Simulation summary

According to r2SCAN+rVV10, from the Fermi surface, Au2Cd3 in No. 164 has a mean plasma frequency of 7.42 eV. At the r2SCAN+rVV10, from the Fermi surface level, K3C4S in No. 166 shows a mean plasma frequency of 2.35 eV.